Calculated properties

amorphous Sn-Ga-W-O (cation ratio Sn:Ga:W = 62:26:12) | r2SCAN+rVV10 (remark: a learned potential made the glass) | harmonic heat capacity (100 K): 0.158 J/(g K) | harmonic heat capacity (150 K): 0.236 J/(g K) | harmonic heat capacity (200 K): 0.298 J/(g K) | harmonic heat capacity (250 K): 0.345 J/(g K) | harmonic heat capacity (300 K): 0.380 J/(g K) | harmonic heat capacity (400 K): 0.426 J/(g K)